hybrid DFT (HSE06) run on Mg2SSe [P-4m2] finished: computed band gap = 3.86 eV
DFT (PBEsol) run on TiMn [P4/nmm] finished: volume = 13.3 Å³ per atom
r2SCAN+U run on monoclinic B2Ni3O8Pt [C2/m] finished: mean on site force constant (Ni) = 201 N/m, mean on site force constant (Pt) = 744 N/m, mean on site force constant (B) = 596 N/m, mean on site force constant (O) = 327 N/m
AMSET without the carriers' screening of phonons (r2SCAN's bands fitted to HSE06's, with spin-orbit coupling) run on trigonal N3Sc2Y [P-3m1] finished: mobility of electrons at 900 K by AMSET = 43 cm²/(V s), peak power factor with electrons at 900 K by AMSET = 23.3 μW/(cm K²), Seebeck coefficient with 10¹⁹ electrons per cm³ at 900 K by AMSET = -361 μV/K, peak figure of merit with electrons at 900 K for an assumed lattice = 1.01, mobility of electrons at 900 K by AMSET along the second-best axis = 43 cm²/(V s), rate at which polar phonons scatter electrons in the pure crystal at 900 K = 145.8 per ps
DFT (r2SCAN) run on trigonal F6Li2Sn [P-31m] finished: mean Bader basin volume (Li) = 2.9 Å³, mean Bader basin volume (Sn) = 9.2 Å³, mean Bader basin volume (F) = 13.5 Å³
DFT (r2SCAN) run on monoclinic Ag2FeY8 [C2/m] finished: largest spin moment within a sphere = 2.71 μB
DFT (r2SCAN) run on orthorhombic AlB14Li [Imma] finished: mean longitudinal polar phonon = 28 meV
hybrid DFT (HSE06) run on orthorhombic Mg3N4W [Pmn21], antisite W on the N sublattice, 2a (0, 0.83, 0.14) (remark: further charges may be stable) finished: transition level above valence band (+2/+1) = 2.74 eV, transition level below conduction band (+2/+1) = 2.08 eV, transition level above valence band (+1/-1) = 3.42 eV, transition level below conduction band (+1/-1) = 1.41 eV, transition level above valence band (-1/-2) = 3.99 eV, transition level below conduction band (-1/-2) = 0.84 eV
DFT (r2SCAN) run on monoclinic CHf3NPb2 [P21/m] finished: magnetic moment = 0.00 μB per atom
DFT (r2SCAN) run on hexagonal CoSe finished: mean on site force constant (Co) = 93 N/m, mean on site force constant (Se) = 107 N/m
DFT (r2SCAN) run on Rb2MgZn3F12 [R-3m] finished: electrons per atom (filled shells, Rb 4p) = 6.0, band centre from the Fermi level (filled shells, Rb 4p) = -7.84 eV, electrons per atom (filled shells, Zn 3d) = 9.7, band centre from the Fermi level (filled shells, Zn 3d) = -4.23 eV, electrons per atom (filled shells, F 2p) = 5.7, band centre from the Fermi level (filled shells, F 2p) = -2.27 eV
r2SCAN+rVV10 run on triclinic Bi2O5S [P1] finished: density = 7.82 g/cm³, energy above competing phases = 106 meV/atom, cohesive energy = 4.18 eV/atom